First-principles data

Calculations on hexagonal ScOCl (space group P-6m2) with HSE06 yield a theoretical bandgap energy of 3.90 eV.
With DD-r2SCANH with spin-orbit coupling, we obtain for monoclinic Ca2WO5 (space group P2_1/c) a theoretical bandgap energy of 5.64 eV.